Computed values

Sr4Mg3Al in P4/mmm, No. 123 by DFT-PBEsol → cell volume V (8 atoms) 268.9 Å³
ThPt2Cu in R-3m, No. 166 by DFT-r2SCAN → volume of the conventional unit cell (hexagonal axes) 652.7 Å³, number of atoms in the cell 36
Cs2KSnOF5 in I4mm, No. 107 by SevenNet-l3i5+D3(BJ) (machine-learned potential) → unit cell volume 400.1 Å³, number of formula units Z 2
Mg4Pd2GaAl in P-62m, No. 189 by DFT-r2SCAN → volume of the unit cell 429.2 Å³, number of formula units Z 3